We ran OFR2 on tetragonal intermetallic TiRuZnSn (I-4m2) and found that its volume of the unit cell (Z = 2) is 125.4 Å³ and its volume per atom is 15.67 Å³.
We ran DFT (PBEsol) on trigonal scandium yttrium nitride Sc2YN3 (P-3m1) and found that its volume of the unit cell is 73.39 Å³ and its number of atoms in the cell is 6.
When cubic lanthanum oxide LaO (Fm-3m) is calculated with DFT (PBEsol), the volume of the unit cell (Z = 4) is 132.2 Å³.
When triclinic ZnAl3AsTe4 (P1) is calculated with DFT (r2SCAN), the volume of the unit cell (Z = 2) is 524.2 Å³.